Mg2Ge3O8 (C2/m); hybrid DFT (HSE06); unit cell volume: 268.1 Å³; number of formula units Z: 2